## orthorhombic KCu₂VS₄ in Ama2
r2SCAN results
remark: without LO-TO splitting
highest zone-center phonon frequency: 487 cm⁻¹

## monoclinic La₂MgFeO₆ in C2/m
r²SCAN+U results
net magnetic moment: 0.00 μB per atom

## TiFeCo2Ir2Ga2 in P-4m2
r2SCAN results
colour CIELAB (L*): 79
colour CIELAB (a*): -1
colour CIELAB (b*): -1
colour CIELAB (C*): 2

## La2ZnNiO6 in P21/c, no spin
r²SCAN+U results
calculated band gap: 1.14 eV

## Ca2Pt4Al3Si in P-4m2
r2SCAN results
field gradient Vzz (Ca): 1.64 ×10²¹ V/m²
field gradient's asymmetry (Ca): 0.29
quadrupole coupling size (Ca): 1.61 MHz
highest NQR line (Ca): 0.343 MHz
field gradient's asymmetry (Si): 0.00

## rhombohedral Ta₂Mn₃Fe in R3̄m
r2SCAN results
net magnetic moment: 0.00 μB per atom

## GaAuBi2 in R3m
vdW-DF3-opt1 results
formation energy: 0.18 eV per atom

## orthorhombic BaAgP₃O₉ in P2₁2₁2₁
r2SCAN results
remark: without LO-TO splitting
highest zone-center phonon frequency: 1275 cm⁻¹

## trigonal Cu₅AlO₃S in P3̄m1
r²SCAN+rVV10 results
volume: 12.5 Å³ per atom

## tetragonal Mg₂Pd₉Sn in P4/mmm
r2SCAN results
plasma frequency: 4.00 eV
rms Fermi velocity: 3.26 ×10⁵ m/s
resistivity times mean free path: 12.3 ×10⁻¹⁶ Ω m²
lowest plasma frequency: 3.52 eV
highest plasma frequency: 4.21 eV
resistivity times mean free path along best axis: 11.9 ×10⁻¹⁶ Ω m²

## orthorhombic Ba₂TaMoN₅ in Cmc2₁, evaluated at temperature T = 300 K
r2SCAN results
cubic forces at classical thermal displacements percent of harmonic: 15
four phonon percent of heat carrying phonons scattering: 7
tunnelling percent of conductivity: 8

## PbS in P63/mmc
LDA results
shear modulus (Hill average): 27.56 GPa
Young's modulus (Hill average): 72.09 GPa
elastic constant C11: 79.35 GPa
elastic constant C12: 45.02 GPa
elastic constant C13: 51.58 GPa
elastic constant C33: 122.3 GPa
expt.: PbS (Fm-3m): Young's modulus = 70.2 GPa (300 K, ultrasonic pulse-echo); PbS (cubic, Fm-3m): shear modulus = 33 GPa (polycrystal, 293 K, isotropic average from single-crystal data)

## orthorhombic Pr₆N₃S₄Br in Pnma, (101) face, outermost layer S (out of PrNS), subsurface Pr, Pr, S, N, Pr₂NS₂, S, Pr, PrN (out of PrNS) and Pr, from the bulk band edges
r2SCAN results
remark: 4f levels left out
surface electron affinity: 3.48 eV

## TiTaMo in P3m1
r2SCAN results
states at the Fermi level: 1.02 per eV per atom

## Ca2CoWO6 in C2/m
r²SCAN+U results
electron mass (along b): 0.83 m_e
electron mass (at 26° from the normal to the ab plane): 5.0 m_e
electron mass (at 6° from [10−1]): 24 m_e

## t-zirconium dioxide, N_O
r²SCAN with HSE06 band edges results
remark: further charges may be stable
transition level above valence band (+1/-1): 2.32 eV
transition level below conduction band (+1/-1): 3.38 eV

## θ-aluminum oxide, Liᵢ migration, q=+1
r2SCAN results
remark: this method missed its lab check
migration barrier (along [0 1 0]): 0.38 eV

## Tl2PtAs4Se8 in P-1, (011) surface
r²SCAN+rVV10 results
surface energy: 0.20 J/m²

## La2Mo3O12 in C2/c
HSE06, with r²SCAN's spin-orbit correction results
calculated band gap in the photodiode: 5.26 eV

## orthorhombic Ba₂ZnMoN₄ in Pmmn
r2SCAN results
remark: elastically unstable
density: 5.88 g/cm³

## CuAu-type copper indium sulfide, In_S
r²SCAN with HSE06 band edges results
unpaired electrons (charge +1): 0.00
unpaired electrons (charge 0): 1

## LaRh2P2 in P4/nmm
r2SCAN results
states at the Fermi level per eV per atom of its element (La 5d): 0.52
states at the Fermi level per eV per atom of its element (La 4f): 0.092
states at the Fermi level per eV per atom of its element (Rh 4d): 0.57
states at the Fermi level per eV per atom of its element (P 3p): 0.29

## L10 VRh
HSE06 results
lowest optical phonon at the zone centre (negative if imaginary): 184.5 cm⁻¹

## antiperovskite Ca3SnO in Pm-3m, interstitial Sn
r²SCAN with HSE06 band edges results
remark: further charges may be stable
unpaired electrons (charge 0): 0.00
unpaired electrons (charge -1): 1
unpaired electrons (charge -2): 0.00